Simulation summary

MgPt6Al5 (space group C2/m) by r2SCAN -> E_hull 78 meV/atom, E_coh 5.48 eV atom⁻¹, DOS at EF 0.27 per eV per atom, bare Sommerfeld coefficient 7.6 mJ/(mol K²), crystal density 12.61 g cm⁻³, formation energy with SOC -0.972 eV atom⁻¹
IrNi5 (space group P-62m) by PBEsol+DMFT -> electronic specific heat coefficient 53.670 mJ/(mol K²)
FeSmC₂ (space group No. 38) by r2SCAN -> DOS at EF 0.02 per eV per atom, bare Sommerfeld coefficient 0.20 mJ/(mol K²), crystal density 7.30 g cm⁻³, total magnetic moment μ_tot excluding 4f electrons 0.00 μB per formula unit
In₃Mg₅Sr₂ (space group No. 72) by r2SCAN -> E_hull 50 meV/atom, E_coh 2.20 eV atom⁻¹, DOS at EF 0.54 per eV per atom, bare Sommerfeld coefficient 12.6 mJ/(mol K²), crystal density 3.76 g cm⁻³
Zn₂MgTeO₆ (space group No. 15) by r2SCAN -> 50 K vibrational entropy 10 J/(mol K), 100 K vibrational entropy 41 J/(mol K), 200 K vibrational entropy 113 J/(mol K), 298 K vibrational entropy 179 J/(mol K), 600 K vibrational entropy 326 J/(mol K), 1000 K vibrational entropy 447 J/(mol K)
Fe₅Ba₇Ge₂O₂₀ (space group No. 166) by r²SCAN+U -> E_hull 12 meV/atom, DOS at EF 0.06 per eV per atom, bare Sommerfeld coefficient 5.1 mJ/(mol K²), crystal density 5.97 g cm⁻³
Pd₂Sr₄Ba (space group No. 46) by r2SCAN -> E_hull 68 meV/atom, E_coh 2.83 eV atom⁻¹, DOS at EF 0.62 per eV per atom, bare Sommerfeld coefficient 10.22 mJ/(mol K²), crystal density 4.02 g cm⁻³
NiLaAs₂(100) surface (space group No. 129), film thickness 5.9 Å by PBEsol+DMFT -> electronic specific heat coefficient 15.360 mJ/(mol K²)
Y2Pt6B (space group R-3m) by r2SCAN -> E_hull 0.0 meV/atom, E_coh 6.44 eV atom⁻¹, DOS at EF 0.21 per eV per atom, bare Sommerfeld coefficient 4.50 mJ/(mol K²), crystal density 15.33 g cm⁻³, formation energy with SOC -1.003 eV atom⁻¹
In₂Ni₃Co₃ (space group No. 69) by PBEsol+DMFT -> electronic specific heat coefficient 182.80 mJ/(mol K²)
YScIn (space group P63/mmc) by r2SCAN -> E_hull 18 meV/atom, E_coh 4.00 eV atom⁻¹, DOS at EF 0.93 per eV per atom, bare Sommerfeld coefficient 6.57 mJ/(mol K²), crystal density 5.34 g cm⁻³
YRuIrB2 (space group I-4m2) by r2SCAN -> E_hull 61 meV/atom, E_coh 6.69 eV atom⁻¹, DOS at EF 0.18 per eV per atom, bare Sommerfeld coefficient 2.15 mJ/(mol K²), crystal density 9.33 g cm⁻³, formation energy with SOC -0.699 eV atom⁻¹